Calculated properties

Q: What does r2SCAN meta-GGA give for BaMgAlGe2 (I-4m2)?
A: The imaginary part of the interband dielectric function at 3 eV is 19 and the imaginary part of the interband dielectric function at 5 eV is 8.1.

Q: What does r2SCAN meta-GGA give for Sc8GeTe4Se3 (R-3m)?
A: The imaginary part of the interband dielectric function at 3 eV is 5.6 and the imaginary part of the interband dielectric function at 5 eV is 8.1.